monoclinic Ga2NaTe3Tl (space group C2/m), temperature: 300
functional: Boltzmann equation in r2SCAN+rVV10
average lattice thermal conductivity at 300 K (r2SCAN+rVV10): 0.64 W m⁻¹ K⁻¹
lowest principal lattice thermal conductivity at 300 K from the phonon Boltzmann equation with r2SCAN force constants: 0.54 W m⁻¹ K⁻¹
κL,max/κL,min at 300 K (r2SCAN, BTE): 1.49
mean ratio of phonon line width to phonon frequency at 300 K (DFT-BTE, r2SCAN): 5.61 %
Wigner coherence term as a fraction of the total lattice thermal conductivity at 300 K (r2SCAN, Boltzmann transport): 22.00 %